Computed values

r²SCAN+rVV10 run on sodium hydroxide (NaOH) (P2₁/c, No. 14) finished: total magnetic moment = 0.00 μB per formula unit
HSE06 hybrid DFT run on YbFe₄Ge₂ (P4₂/mnm, No. 136) finished: total magnetic moment = 10.79 μB per formula unit
HSE06 hybrid DFT run on Na3Ca3NbO7 (R3) finished: total magnetic moment = 0.00 μB per formula unit
r2SCAN meta-GGA run on La3SnO3 (C2/m) finished: total magnetic moment = 0.40 μB per formula unit
DFT (PBEsol) run on Mn₃Sn (Fm3̄m, No. 225) (remark: not the ground state) finished: total magnetic moment = 6.91 μB per formula unit
r²SCAN+rVV10 run on CuSc2O3(TeO3) (Pca21) finished: total magnetic moment = 0.00 μB per formula unit
DFT-LDA run on CoAgCu₄ (Pm, No. 6) (remark: another spin order may be lower) finished: total magnetic moment = 1.29 μB per formula unit
rev-vdW-DF2 run on Ag₂SeCl₆ (R3̄, No. 148) finished: total magnetic moment = 0.00 μB per formula unit
r²SCAN+rVV10 run on In₂SnO₄ (Pc, No. 7) finished: total magnetic moment = 0.00 μB per formula unit
r²SCAN+rVV10 run on Ti14V8SiCH3Se42 (R3) (remark: the magnetic order is undecided) finished: total magnetic moment = 8.62 μB per formula unit
r²SCAN+D4 run on LaTeBr (P4/nmm, No. 129) finished: total magnetic moment = 0.00 μB per formula unit
r2SCAN meta-GGA run on Y3WN5 (R-3m) finished: total magnetic moment = 0.00 μB per formula unit
r2SCAN meta-GGA run on B₂CN₂ (R3m, No. 160) finished: total magnetic moment = 0.00 μB per formula unit
r2SCAN meta-GGA run on LuSc₄N₅ (R3̄m, No. 166) finished: total magnetic moment = 0.00 μB per formula unit
DFT-LDA run on B2 VRu (Pm3̄m, No. 221) finished: total magnetic moment = 0.00 μB per formula unit
r2SCAN meta-GGA run on TaVHgC (P3̄m1, No. 164) finished: total magnetic moment = 0.00 μB per formula unit
DFT (PBE) run on Mn₂HfSnO₆ (R3, No. 146) finished: total magnetic moment = 0.00 μB per formula unit
r²SCAN+U run on manganese dioxide (MnO₂) (I4/m, No. 87) finished: total magnetic moment = 0.00 μB per formula unit
r2SCAN meta-GGA run on Tl6WO12 (R-3) finished: total magnetic moment = 0.00 μB per formula unit
r2SCAN meta-GGA run on AgHf₂O₃(BO₃) (P2₁/c, No. 14) finished: total magnetic moment = 0.00 μB per formula unit
r2SCAN meta-GGA run on LaYSc₂O₆ (Pmn2₁, No. 31) finished: total magnetic moment = 0.00 μB per formula unit
r2SCAN meta-GGA run on Ru₂Fe₄CoNi₅ (I4mm, No. 107) (remark: another spin order may be lower) finished: total magnetic moment = 16.70 μB per formula unit
r²SCAN+U run on Ni₃O₂(BO₃) (Pbam, No. 55) finished: total magnetic moment = 3.00 μB per formula unit
DFT (PBE) run on BaSnPo₂ (R3̄m, No. 166) finished: total magnetic moment = 0.00 μB per formula unit
r²SCAN+rVV10 run on Pb₁₅SbSe₁₆ (Im3̄m, No. 229) finished: total magnetic moment = 0.00 μB per formula unit
r2SCAN meta-GGA run on ReHfSe₄ (Cmmm, No. 65) (remark: another spin order may be lower) finished: total magnetic moment = 1.83 μB per formula unit
r²SCAN+rVV10 run on CdInSbS (R3m, No. 160) finished: total magnetic moment = 0.00 μB per formula unit
r²SCAN+rVV10 run on tristrontium aluminate (Sr₃Al₂O₆) (R3̄m, No. 166) finished: total magnetic moment = 0.00 μB per formula unit
DFT-LDA run on MnCo₂Pd₅ (Cmmm, No. 65) (remark: another spin order may be lower) finished: total magnetic moment = 9.02 μB per formula unit
HSE06 hybrid DFT run on NaYbS₂ (R3̄m, No. 166) (remark: in its own antiferromagnetic order) finished: total magnetic moment = 0.00 μB per formula unit
DFT (PBE) run on La2Ni3Si6 (Cmcm) finished: total magnetic moment = 0.00 μB per formula unit
AM05 run on BiVAs2Br2 (Pmm2) finished: total magnetic moment = 0.02 μB per formula unit